| compound | space group | functional | result |
|---|---|---|---|
| ErVO4 | I41/amd | r²SCAN+rVV10 | conventional cell volume 307.9 Å³; number of atoms in the cell 24 |
| anglesite (PbSO4) | - | DFT-r2SCAN | conventional cell volume 319.9 Å³; number of atoms in the cell 24 |
| TiMo2 | I4/mmm | DFT-PBEsol | conventional cell volume (Z = 2) 91.94 Å³ |
| chalcopyrite GaAgTe2 | - | DFT-HSE06 | conventional cell volume 493.6 Å³; number of atoms in the cell 16; volume per atom 30.85 Å³ |
| YAlScGaN4 | Cm | DFT-PBE | conventional cell volume 192.7 Å³; number of formula units Z 2 |
| omega-phase Ti | - | PET-MAD-S 1.6 (machine-learned potential) | conventional cell volume 51.38 Å³; number of atoms in the cell 3; volume per atom 17.12 Å³ |
| Pt10Mg5Si16 | No. 216 | DFT-r2SCAN | conventional cell volume (Z = 4) 2004 Å³ |
| LaAlWO6 | P312 | DFT-PBEsol | conventional cell volume 114.1 Å³; number of atoms in the cell 9 |